When the (10-2) facet of CaTiF5 (calcium titanium fluoride) (C2/c) is calculated with r2SCAN+U+rVV10, the surface energy σ is 0.67 J m-2.

We ran TM on Cs2KVBr6 (cesium potassium vanadium bromide) (Fm-3m) (on the lattice of Cs2KVCl6) and found that its DOS spin polarization near E_F is 100 % and its largest local spin magnetic moment μ_spin is 1.835 μB.